Simulation summary

Co2Ge3 in C2/c was studied in DFT-r2SCAN, where its stiffness coefficient c46 equals -3.7 GPa.